Simulation summary

formula & symmetry & functional & unit-cell volume (Z = 4) [Å³] \\
\hline
Cs$_2$LiCoC$_6$N$_6$ & Fm-3m & DFT (r2SCAN) & 1140 \\